Computed values

- Ti3CN2 (P-3m1, No. 164): DFT-PBEsol energy of formation -1.6 eV per atom
- CaY3N3 (Pm-3m, No. 221): DFT-r2SCAN energy of formation -1.3 eV per atom
- Li17Sr6Rh6 (Fm-3m, No. 225): DFT-r2SCAN energy of formation -0.1 eV per atom
- BiInO3 (Pna2_1, No. 33): DFT-r2SCAN energy of formation -1.5 eV per atom